DFT results

compound	symmetry	system	method	remark	result
Co2NiGe	I4/mmm	-	r2SCAN	-	electrons per atom (filled shells, Ge 4p) 3.2; band centre from the Fermi level (filled shells, Ge 4p) -4.90 eV
VNb4Ta5	P4/mmm	-	r2SCAN	-	mean Bader basin volume (Ta) 19.0 Å³; mean Bader basin volume (Nb) 17.2 Å³; mean Bader basin volume (V) 13.3 Å³
C14H8Cl2	P-1	-	r2SCAN+rVV10 shifted to the HSE06 gap	-	refractive index at 589 nm (at 25° from a) 1.75; refractive index at 589 nm (at 49° from b) 2.45; refractive index at 589 nm (at 40° from c) 2.61
monoclinic Mo5UO16	-	-	r2SCAN+U	-	nearest neighbours (Mo–O) 1.69 Å; nearest neighbours (U–O) 2.06 Å
UPO	P4/nmm	-	HSE06	-	largest spin moment on one atom 2.133 μB
amorphous Sc2O3	-	interstitial C, mean over sites	HSE06	this method missed its lab check; a learned potential made the glass; often inside a band	vertical level above valence band (charge +2 to +3) -0.24 eV; vertical level below conduction band (charge +2 to +3) 5.72 eV
BiCl	C2/m	-	HSE06	-	calculated least direct gap 1.09 eV; calculated band gap with spin-orbit coupling 0.07 eV; calculated least direct gap with spin-orbit coupling 0.08 eV
La3CoWO6S3	P63/m	-	r2SCAN	-	gap slope with pressure -12.5 meV/GPa; calculated gap slope with log volume 1.44 eV; calculated least direct gap slope with log volume 1.03 eV; hydrostatic bulk modulus 115 GPa